Calculated properties

formula  space group  method  remark  result
hexagonal yttrium oxysulfide  -  HSE06  -  unit-cell volume 81.60 Å³; number of formula units Z 1
HfTl2Ga  Fmmm  HSE06  -  unit-cell volume 345.9 Å³; number of formula units Z 4
MnAgZn  No. 129  PBEsol  -  unit-cell volume (6 atoms) 80.64 Å³
BaRhInSn  No. 160  PBEsol  -  unit-cell volume (hexagonal axes, Z = 3) 330.0 Å³; volume per atom 27.50 Å³
DyPdBi  F-43m  optB86b-vdW+U  not the ground state  unit-cell volume (Z = 4) 300.5 Å³; volume per atom 25.04 Å³
Ba4Zn3Al4Si16  No. 218  r²SCAN  -  unit-cell volume 1187 Å³; number of formula units Z 2
CdGeNBi  No. 156  PBEsol  -  unit-cell volume 94.05 Å³; number of atoms in the cell 4
YTi3N4  No. 194  PET-OMAD-S (machine-learned potential)  -  unit-cell volume 164.6 Å³; number of formula units Z 2
Ba5LaSe6  C2/m  r2SCAN+rVV10  -  unit-cell volume 823.0 Å³; number of atoms in the cell 24; volume per atom 34.29 Å³
CrC3O6  No. 15  r2SCAN+U+rVV10  -  unit-cell volume 1055 Å³; number of formula units Z 8
Cd3ZnO4  No. 6  BLYP  -  unit-cell volume 130.9 Å³; number of formula units Z 1
BeBr2 (beryllium bromide)  No. 72  vdW-DF2  -  unit-cell volume 341.2 Å³; number of atoms in the cell 12; volume per atom 28.43 Å³
antiperovskite Ti3InN  -  PBEsol  -  unit-cell volume 71.45 Å³; number of formula units Z 1
AlSb3S2Se4  No. 8  PBEsol  -  unit-cell volume (20 atoms) 704.7 Å³
ReSTe  F-43m  MACE-MPA-0 (machine-learned potential)  -  unit-cell volume (Z = 16) 1050 Å³; volume per atom 21.88 Å³
BeHgCdSe3  No. 44  HSE06  -  unit-cell volume (12 atoms) 295.7 Å³
SrLaRh  No. 166  r2SCAN+rVV10  -  unit-cell volume (hexagonal axes) 622.1 Å³; number of formula units Z 6
Ba3Bi2Se7  No. 139  PBEsol  -  unit-cell volume (24 atoms) 767.9 Å³; volume per atom 32.00 Å³
SrRh2  Fd-3m  MACE-MPA-0 (machine-learned potential)  -  unit-cell volume 469.6 Å³; number of atoms in the cell 24
Ca2CuSi  No. 38  r²SCAN  -  unit-cell volume 193.0 Å³; number of formula units Z 2; volume per atom 24.13 Å³
RuPtP  No. 62  r²SCAN  -  unit-cell volume 174.5 Å³; number of formula units Z 4
In2GaNAs2  No. 156  PBE  -  unit-cell volume (6 atoms) 140.5 Å³
RbVMoCl6  No. 149  r2SCAN+U+rVV10  -  unit-cell volume 258.5 Å³; number of formula units Z 1; volume per atom 28.72 Å³
Ga3V3P8  P-6  r2SCAN+rVV10  -  unit-cell volume 283.7 Å³; number of formula units Z 1; volume per atom 20.26 Å³
OsAl2  No. 71  PET-OMat-S (machine-learned potential)  -  unit-cell volume 94.20 Å³; number of formula units Z 2
GeAsSe  No. 52  r2SCAN+rVV10  -  unit-cell volume (Z = 8) 616.8 Å³; volume per atom 25.70 Å³
FeCu3  No. 123  LDA  -  unit-cell volume (Z = 1) 44.14 Å³
KNaPdS2  No. 36  PET-OMAD-S (machine-learned potential)  -  unit-cell volume (Z = 4) 438.7 Å³
MgNi2Si2  I4/mmm  r²SCAN  -  unit-cell volume (10 atoms) 138.3 Å³
LaYTa2O8  No. 3  r2SCAN+rVV10  -  unit-cell volume 155.0 Å³; number of atoms in the cell 12
Co2TlS2  No. 139  PBEsol  -  unit-cell volume (10 atoms) 168.8 Å³; volume per atom 16.88 Å³
SnGeSi2O8  No. 65  PBEsol  -  unit-cell volume 223.7 Å³; number of formula units Z 2; volume per atom 9.320 Å³